Computed values

[DFT (r2SCAN)] LiHSeO3 (No. 19), (102)-oriented surface, LiHO2 termination above O, from the bulk band edges: surface electron affinity χ = 2.21 eV
[hybrid DFT (HSE06)] Y2NiF8 (No. 12), (001)-oriented surface, 8.6 Å slab: surface electron affinity χ = 1.60 eV
[DFT (PBEsol)] Al2MnWO8 (No. 65), (010)-oriented surface, 9.7 Å slab: surface electron affinity χ = 6.47 eV
[DFT (LDA)] Sb2Te5 (C2/m), sheet, 2 layers: surface electron affinity χ = 4.68 eV
[hybrid DFT (HSE06)] titanite (CaTiSiO5) (No. 15), (100)-oriented surface, O termination above O and CaTiSiO, from the bulk band edges: surface electron affinity χ = 3.47 eV
[hybrid DFT (HSE06)] Ba2Sc2O5 (No. 15), (10-1)-oriented surface, ScO termination above O, from the bulk band edges: surface electron affinity χ = 1.41 eV
[DFT (r2SCAN)] Zn2MnPd2O8 (No. 12), (310)-oriented surface, O termination above O, from the bulk band edges: surface electron affinity χ = 6.24 eV
[hybrid DFT (HSE06)] SrYSe2F (No. 129), (100)-oriented surface, 8.1 Å slab: surface electron affinity χ = 3.55 eV